| formula | space group | case | theory | remark | result |
|---|---|---|---|---|---|
| hexagonal CaCuSb | P63/mmc, #194 | antimony interstitial, at the defect's most favorable μ limit | r²SCAN with HSE06 band edges | further charges may be stable | formation energy with Fermi level at valence band top (charge 0) 2.04 eV; formation energy with Fermi level at valence band top (charge -1) 2.05 eV; formation energy with Fermi level at valence band top (charge -2) 2.42 eV; formation energy with Fermi level at valence band top (charge -3) 2.98 eV |
| Cs2NaTiCl6 | - | film, in (110) orientation,, approximately 11 Å thick | SOGGA | - | net moment 0.10 μB/atom |
| tetragonal Sr3Ti2O5F4 | I4/mmm, #139 | (101) facet, outermost layer F, subsurface Sr, from the bulk band edges | HSE06 | - | surface ionization energy 6.03 eV |
| cubic polonium(IV) oxide (PoO2) | Fm-3m, #225 | zirconium substitutional on polonium, at the defect's most favorable μ limit | r²SCAN with HSE06 band edges | further charges may be stable | formation energy with Fermi level at valence band top (charge +4) -2.23 eV; formation energy with Fermi level at valence band top (charge 0) 0.57 eV |
| full-Heusler YPd2Sn | - | - | r²SCAN | - | elastic constant (C11) 149 GPa; elastic constant (C12) 102 GPa; elastic constant (C44) 19.4 GPa |
| tetragonal ScAuAg2 | P4mm, #99 | - | vdW-DF2 | - | energy of formation -0.39 eV/atom |
| Rb2AgNbS4 | Fddd | Rb on Ag's site, in the growth that favours it most | r²SCAN+rVV10 with HSE06 band edges | - | formation energy with Fermi level in mid gap 1.90 eV |
| agricolaite (K4UO2(CO3)3) | - | - | r²SCAN shifted to the HSE06 gap | - | onset of direct absorption at 1 per μm 4.26 eV; computed onset above band gap 0.00 eV; onset of direct absorption at 10 per μm 5.04 eV; direct absorption at 589 nm 0.00 per μm; efficiency of an ideal solar cell 0.5 μm thick by direct absorption 0.0 % |
| cubic TaMoW2 | Fm-3m, #225 | cell parameters taken from TaNbW2 | PBEsol+DMFT | - | largest lasting moment of a d shell in the paramagnet 0.089 μB; largest instantaneous moment of a d shell 1.737 μB; mass enhancement of the quasiparticles 1.022 |
| Li6TeS2 | I4/mmm | - | r²SCAN | - | electron mass (in the ab plane) 0.43 m_e; electron mass (along c) 0.41 m_e |
| rhombohedral GeBi2Se4 | R-3m, #166 | 2D slab, layer count 2 | TASK | - | surface ionization energy 5.63 eV |
| monoclinic Rb3SmY2Se6 | C2/m, #12 | - | r²SCAN+rVV10 shifted to the HSE06 gap | 4f levels left out | onset of direct absorption at 1 per μm 3.47 eV; computed onset above band gap 0.74 eV; onset of direct absorption at 10 per μm 3.55 eV; direct absorption at 589 nm 0.00 per μm; efficiency of an ideal solar cell 0.5 μm thick by direct absorption 1.2 % |